BaHf6S8 [P-6]
functional: r2SCAN
total spin moment: 0.00 μB per formula unit

AcTeF [P-6m2]
functional: r2SCAN+rVV10
total spin moment: 0.00 μB per formula unit